At the HSE level, the point defect Zn_Ga in glassy InGaZnO4 (mean over sites) (remark: this method missed its lab check; a learned potential made the glass; only 3 of 6 sites gave a value) shows a vertical trap level above the valence band edge for q = -1 → 0 of 0.10 eV and an unrelaxed charge transition level, energy below E$_{CBM}$, -1 → 0 in the -1 geometry of 2.67 eV.